r2SCAN+U gives CrVO3F (P21) a unit-cell volume of 121.3 Å³ and a number of atoms in the cell of 12.
r2SCAN+rVV10 predicts that Ge3Se4 (I-42m) has a conventional cell volume of 304.6 Å³ and a number of formula units Z of 2.
DFT (r2SCAN) gives fcc Rh a volume of the unit cell (4 atoms) of 55.07 Å³ and a volume per atom of 13.77 Å³.
DFT (PBEsol) gives Ti4TaCo5 (P4/mmm) a unit cell volume (Z = 1) of 128.2 Å³ and a volume per atom of 12.82 Å³.
rVV10 gives SiSSe (P21/c) a unit cell volume of 304.0 Å³ and a number of atoms in the cell of 12.
DFT (r2SCAN) gives Ag5Zn (P-62m) a cell volume of 100.5 Å³, a number of atoms in the cell of 6 and a volume per atom of 16.75 Å³.
PET-MAD-S 1.6 (machine-learned potential) predicts that HfZr3V4Ge4 (I4mm) has a unit cell volume of 404.0 Å³, a number of formula units Z of 2 and a volume per atom of 16.83 Å³.
DFT (r2SCAN) predicts that Cu2SiSe3 (Cc) has a unit cell volume (24 atoms) of 496.6 Å³.
SOGGA gives HfGe2 (Fddd) a unit cell volume (Z = 8) of 407.9 Å³.
DFT (r2SCAN) gives SrPtGa6 (P4/mmm) a volume of the conventional unit cell (Z = 1) of 155.3 Å³.
PET-OMAD-S (machine-learned potential) predicts that ordered Ti0.5Hf0.5C (P4/mmm) has a unit cell volume of 44.71 Å³, a number of atoms in the cell of 4 and a volume per atom of 11.18 Å³.
hybrid DFT (HSE06) predicts that PdAgGa2 (P4/mmm) has a unit-cell volume (4 atoms) of 63.34 Å³.